Calculations on C11H12ClFN2O2 (P-1) with r2SCAN+SOC yield a SOC-induced valence-band spin splitting of 0.00 meV, a linear-in-k valence-band spin-splitting parameter of 0.00 eV Å, a conduction-electron spin splitting of 0.00 meV and a spin-splitting parameter α of the conduction band of 0.00 eV Å.

Calculations on Li2TiIr2ZnGa2 (P-4m2) with r2SCAN yield a density of states at the Fermi level with spin-orbit coupling of 0.51 per eV per atom.

With PBEsol, we obtain for CrMo3C2N2 (P3m1) a C33 of 842.5 GPa, a C44 of 273.0 GPa, a Poisson's ratio νH in the Hill approximation of 0.222, a longitudinal sound velocity vl (polycrystalline) of 9.119 km s⁻¹, a vt (polycrystal) of 5.454 km s⁻¹ and a θD from elastic constants of 848.4 K.

Calculations on RbTl2CdCl5 (Immm) with r2SCAN+rVV10 yield a distance to the convex hull of 47 meV atom⁻¹, a crystal binding energy relative to isolated atoms of 3.00 eV atom⁻¹, a mass per unit volume of 4.68 g/cm^3 and a formation enthalpy with spin-orbit coupling of -1.467 eV atom⁻¹.

With r2SCAN, we obtain for PdAu2In6 (Immm) a G-modulus of 26.2 GPa, a Young's modulus of elasticity of 70.6 GPa, a lateral contraction ratio ν of 0.35, a mass per unit volume of 9.57 g/cm^3, a K of 78.0 GPa and an A^U of 0.11.

Calculations on EuBi2O4Cl (P4/mmm) (at 600 K) with r2SCAN yield a phonon thermal conductivity in the a direction inside one 100 nm grain of 4.2 W m-1 K-1, a κL along b in a single 100 nm grain of 4.2 W m-1 K-1 and a c-axis lattice thermal conductivity of a single 100 nm grain of 0.61 W m-1 K-1.

Calculations on ZrNi5 (Cmmm) with PBEsol yield an average volume per atom of 12 Å³/atom.

Calculations on ZrNbSe4 (P2/m) with r2SCAN+rVV10 yield a lowest zone-center optical phonon frequency (negative if imaginary) of 88.39 cm-1.

With HSE06, we obtain for Pa3UN7 (Cmcm) a computed smallest direct band-gap energy Eg,dir of 2.39 eV, a computed band-gap energy (incl. SOC) of 2.32 eV and a computed minimum direct band gap with spin-orbit coupling of 2.33 eV.

Calculations on Ag3RhF6 (C2/m) with r2SCAN yield a G-modulus of 11.4 GPa, a Young's modulus of elasticity of 32.4 GPa, a lateral contraction ratio ν of 0.42, a mass per unit volume of 6.51 g/cm^3, a K of 52.2 GPa and an A^U of 4.4.

Calculations on Ti6NSe2 (C2/m) with r2SCAN yield a spectral extent of optical hyperbolicity of 0.00 eV and a mean interband ε″ (800–2500 nm) of 43.

With r2SCAN+rVV10, we obtain for Zn2InAsSe2 (Imm2) a G-modulus of 28 GPa and a Young's modulus of elasticity of 74 GPa.

With r2SCAN, we obtain for CuAuAl2Se4 (I-42m) a square root of the c-axis mean-square displacement (MSD) of Se at 298 K of 0.114 Å and an rms vibrational amplitude of selenium in a direction perpendicular to c at 298 K of 0.145 Å.

With r2SCAN+rVV10, we obtain for HgBi2 (P-3m1) a computed band-gap energy (incl. SOC) of 0.00 eV.

Calculations on Fe3Co3Ni (I4mm) with r2SCAN yield a magnetic moment per atom of 2.1 μB per atom.

Calculations on interstitial Ru (Ru_{i}) in a-Hf16.67Si16.67O66.67 (at.%) (mean over sites) with HSE06 (remark: this method missed its lab check; a learned potential made the glass; often inside a band) yield a +2 → +3 charge transition level above the valence band top, atoms fixed in the relaxed structure of charge state +2 of 0.14 eV and a vertical defect level below Ec, charge state +2 to +3 of 5.80 eV.